PtZrSi (Pnma) by DFT (r2SCAN) => unit-cell volume 196.2 Å³, number of atoms in the cell 12, volume per atom 16.35 Å³
SrP2 (P21/c) by r2SCAN+rVV10 => unit-cell volume 433.4 Å³, number of atoms in the cell 18
CuY3O5 (P21/m) by r2SCAN+rVV10 => unit-cell volume 544.3 Å³, number of formula units Z 4
ZnInNi2 (I4/mmm) by DFT-PBEsol => unit-cell volume 105.9 Å³, number of formula units Z 2
tetragonal LaOCl (P4/nmm) by hybrid DFT (HSE06) => unit-cell volume 117.5 Å³, number of formula units Z 2
RhCeGe2 (Cmcm) by DFT-PBE => unit-cell volume (Z = 4) 321.0 Å³, volume per atom 20.06 Å³
Ga3YN4 (Pmm2) by GFN1-xTB (tight binding) => unit-cell volume (Z = 1) 97.17 Å³, volume per atom 12.15 Å³
InIr4Sc5 (P4/mmm) by DFT (r2SCAN) => unit-cell volume (10 atoms) 180.2 Å³
Ga2TaTi3N2 (P3m1) by DFT (r2SCAN) => unit-cell volume 104.8 Å³, number of formula units Z 1
TaSiC2 (R3m) by DFT-PBE => unit-cell volume (hexagonal axes) 149.4 Å³, number of atoms in the cell 12, volume per atom 12.45 Å³
Ac4SbBr5 (C2/m) by r2SCAN+rVV10 => unit-cell volume (Z = 2) 750.8 Å³
ordered GaTe0.5Se0.5 (P3m1) by PBE+D3(BJ) => unit-cell volume 435.1 Å³, number of atoms in the cell 16, volume per atom 27.19 Å³
Cu6PtPd (Fm-3m) by EAM (force field) => unit-cell volume (32 atoms) 388.4 Å³
Sb2Te5 (C2/m) by rev-vdW-DF2 (remark: doubtful) => unit-cell volume 493.9 Å³, number of atoms in the cell 14, volume per atom 35.28 Å³
Pt3Ge (I4/mcm) by DFT (r2SCAN) => unit-cell volume (16 atoms) 244.3 Å³
In2CuAgSe4 (I-42m) by B1WC => unit-cell volume (16 atoms) 406.1 Å³
La2Ir5B2 (R-3m) by DFT (r2SCAN) => unit-cell volume (hexagonal axes, Z = 6) 850.0 Å³, volume per atom 15.74 Å³
ZrRhPtIn (I-4m2) by DFT (LDA) => unit-cell volume (Z = 2) 132.8 Å³
CdNi2F7 (P21/c) by r2SCAN+U => unit-cell volume (40 atoms) 504.4 Å³
CuPbSe2 (P4/mmm) by DFT-PBEsol => unit-cell volume 89.45 Å³, number of atoms in the cell 4
KNaPdF6 (P312) by DFT (r2SCAN) => unit-cell volume (Z = 1) 150.7 Å³, volume per atom 16.74 Å³
AlTa3C2 (P63/mmc) by DFT-PBEsol => unit-cell volume (12 atoms) 157.0 Å³
GaIn5Sb6 (Pm) by PET-OMAD-S (machine-learned potential) => unit-cell volume (12 atoms) 402.6 Å³, volume per atom 33.55 Å³
InBPSb (P3m1) by DFT-PBE => unit-cell volume (Z = 3) 249.6 Å³